Computed values

Crystal & Space group & Case & Theory & Thermopower at 600 K for a doping level of 1e+18 cm⁻³ [μV K⁻¹] & Thermopower at 600 K for a doping level of 1e+19 cm⁻³ [μV K⁻¹] & Thermopower at 600 K for a doping level of 1e+20 cm⁻³ [μV K⁻¹] & Thermopower at 600 K for a doping level of 1e+21 cm⁻³ [μV K⁻¹] \\
\hline
tetragonal magnesium zinc oxide Mg3ZnO4 & P4/mmm & valence-band holes & r²SCAN + spin-orbit coupling & 667 & 469 & 271 & 82 \\